{"compound": "BaSm2ZnO5", "space_group": "Pnma", "system": "on the r2SCAN+D4 structure", "method": "DFT-r2SCAN", "remark": "of the electrons alone, at long wavelengths", "refractive index": 2.08, "birefringence": 0.0281}
{"compound": "double perovskite TaYSr2O6", "method": "r²SCAN+D3", "remark": "of the electrons alone, at long wavelengths", "refractive index": 2.01, "birefringence": 0.0103}
{"compound": "CoBr2", "space_group": "P-3m1", "method": "B3LYP", "remark": "it relaxed far from the starting structure; of the electrons alone, at long wavelengths", "refractive index": 1.68, "birefringence": 0.414}